We ran r²SCAN on rhombohedral Cd<sub>2</sub>LaSbO<sub>6</sub> (R-3, No. 148) and found that its density is 6.52 g/cc, its E<sub>hull</sub> (compound itself excluded from the hull) is 55 meV per atom and its energy of cohesion is 4.60 eV per atom.
We ran r2SCAN+rVV10 on RbRuOF4 (P21/m) and found that its density is 4.39 g/cc, its E<sub>hull</sub> (compound itself excluded from the hull) is -6 meV per atom and its energy of cohesion is 4.23 eV per atom.
We ran r2SCAN+rVV10 on RuCl2F2 (P21/c) and found that its density is 3.58 g/cc, its E<sub>hull</sub> (compound itself excluded from the hull) is 60 meV per atom and its energy of cohesion is 3.53 eV per atom.
We ran r²SCAN on Ca3ZnN4 (P4/mmm) and found that its density is 3.27 g/cc, its energy of cohesion is 4.04 eV per atom and its electronic density of states at the Fermi level N(E<sub>F</sub>) is 0.31 per eV per atom.
When Ac2Ru2Al (Cmce) is calculated with r²SCAN, the density is 9.57 g/cc, the energy of cohesion is 4.97 eV per atom and the electronic density of states at the Fermi level N(E<sub>F</sub>) is 0.545 per eV per atom.
We ran r²SCAN on TlCaP3O9 (P-6c2) and found that its density is 3.69 g/cc, its E<sub>hull</sub> (compound itself excluded from the hull) is -2 meV per atom and its energy of cohesion is 5.31 eV per atom.
When cubic protactinium ruthenium carbide PaRu<sub>3</sub>C (Pm-3m, No. 221) is calculated with r²SCAN, the density is 12.65 g/cc, the E<sub>hull</sub> (compound itself excluded from the hull) is 112 meV per atom, the energy of cohesion is 6.91 eV per atom and the electronic density of states at the Fermi level N(E<sub>F</sub>) is 0.55 per eV per atom.
We ran vdW-DF-cx on BaGeCl4 (C2/c) and found that its density is 3.47 g/cc and its E<sub>hull</sub> (compound itself excluded from the hull) is 16 meV per atom.
When orthorhombic calcium nickel oxide Ca<sub>5</sub>Ni<sub>2</sub>O<sub>8</sub> (Immm, No. 71) is calculated with r2SCAN+U, the density is 3.82 g/cc.
As measured, Ni5Al3 (Cmmm) has a density of 6.7 g/cm³. We ran GGA-PBE on orthorhombic Ni<sub>5</sub>Al<sub>3</sub> intermetallic (Cmmm, No. 65) and found that its density is 6.63 g/cc, its E<sub>hull</sub> (compound itself excluded from the hull) is -15 meV per atom, its energy of cohesion is 4.82 eV per atom and its electronic density of states at the Fermi level N(E<sub>F</sub>) is 0.53 per eV per atom.
When PtInGa (P4/nmm) is calculated with r²SCAN, the density is 10.71 g/cc, the E<sub>hull</sub> (compound itself excluded from the hull) is 17 meV per atom, the energy of cohesion is 4.24 eV per atom and the electronic density of states at the Fermi level N(E<sub>F</sub>) is 0.35 per eV per atom.
When tetragonal Tl<sub>4</sub>GeTe<sub>3</sub> (I4/mcm, No. 140) is calculated with GGA-PBE, the density is 8.26 g/cc, the E<sub>hull</sub> (compound itself excluded from the hull) is 72 meV per atom, the energy of cohesion is 2.56 eV per atom and the electronic density of states at the Fermi level N(E<sub>F</sub>) is 0.019 per eV per atom.
When orthorhombic strontium ruthenium rhodium silicide Sr<sub>2</sub>Ru<sub>3</sub>RhSi<sub>4</sub> (C222, No. 21) is calculated with r²SCAN, the density is 6.32 g/cc, the E<sub>hull</sub> (compound itself excluded from the hull) is 0 meV per atom, the energy of cohesion is 5.47 eV per atom and the electronic density of states at the Fermi level N(E<sub>F</sub>) is 0.57 per eV per atom.
When KInTe2 (I4/mcm) is calculated with r²SCAN, the density is 4.83 g/cc, the E<sub>hull</sub> (compound itself excluded from the hull) is -76 meV per atom and the energy of cohesion is 2.84 eV per atom.
When tetragonal vanadium nickel antimonide V<sub>3</sub>Ni<sub>4</sub>Sb<sub>4</sub> (I-42m, No. 121) is calculated with r2SCAN+rVV10, the density is 7.51 g/cc, the E<sub>hull</sub> (compound itself excluded from the hull) is 35 meV per atom, the energy of cohesion is 4.39 eV per atom and the electronic density of states at the Fermi level N(E<sub>F</sub>) is 0.61 per eV per atom.
When trigonal sodium plutonium fluoride Na<sub>2</sub>PuF<sub>6</sub> (P321, No. 150) is calculated with r²SCAN, the density is 6.02 g/cc, the E<sub>hull</sub> (compound itself excluded from the hull) is 21 meV per atom and the energy of cohesion is 4.72 eV per atom.
Measurements on WSe2 (2H, P63/mmc) find a density of 9.35 g/cm³. We ran optB86b-vdW on hexagonal tungsten selenide WSe<sub>2</sub> (P-62c, No. 190) and found that its density is 8.80 g/cc and its E<sub>hull</sub> (compound itself excluded from the hull) is 14 meV per atom.
When Cs2CuVTe4 (Fddd) is calculated with GGA-PBE, the density is 4.61 g/cc, the E<sub>hull</sub> (compound itself excluded from the hull) is -48 meV per atom and the energy of cohesion is 3.14 eV per atom.
We ran r2SCAN+U on orthorhombic silver nickel iron fluoride Ag<sub>2</sub>NiFeF<sub>7</sub> (Imma, No. 74) and found that its density is 5.29 g/cc and its E<sub>hull</sub> (compound itself excluded from the hull) is 1 meV per atom.
When monoclinic SbAsO<sub>4</sub> (P2<sub>1</sub>/m, No. 11) is calculated with r²SCAN, the density is 4.72 g/cc, the E<sub>hull</sub> (compound itself excluded from the hull) is 22 meV per atom and the energy of cohesion is 4.13 eV per atom.
When TaN (P-62m) is measured, the density is 14.1 g/cm³ (hexagonal, directly measured, not X-ray density) and the cohesive energy is 7.8 eV per atom (hexagonal, atomization enthalpy at 298 K, thermochemical cycle). When TaN (P-62m) is calculated with r²SCAN, the density is 14.25 g/cc, the E<sub>hull</sub> (compound itself excluded from the hull) is -108 meV per atom, the energy of cohesion is 7.73 eV per atom and the electronic density of states at the Fermi level N(E<sub>F</sub>) is 0.082 per eV per atom.
We ran r2SCAN+rVV10 on cubic rubidium copper rhodium chloride Rb<sub>2</sub>CuRhCl<sub>6</sub> (Fm-3m, No. 225) and found that its density is 4.03 g/cc and its energy of cohesion is 3.41 eV per atom.
When cubic MgCo<sub>7</sub> intermetallic (Im-3m, No. 229) is calculated with r²SCAN, the density is 7.88 g/cc, the energy of cohesion is 4.29 eV per atom and the electronic density of states at the Fermi level N(E<sub>F</sub>) is 0.67 per eV per atom.
As measured, LaNiO3 (perovskite, R-3c) has a density of 7.212 g/cm³ (from unit-cell volume). When orthorhombic lanthanum nickel oxide LaNiO<sub>3</sub> (Pnma, No. 62) is calculated with r2SCAN+U, the density is 7.16 g/cc, the E<sub>hull</sub> (compound itself excluded from the hull) is -41 meV per atom and the electronic density of states at the Fermi level N(E<sub>F</sub>) is 0.13 per eV per atom.